Simulation summary

compound; case; theory; Cd solution energy E_sol [eV]; cadmium solution energy E_sol at saturation [eV]; relaxation volume of the Cd solute [Å^3]
ζ-Fe2N-type W2C; dilute limit of Cd doping; r2SCAN; 2.78; 2.78; 4.4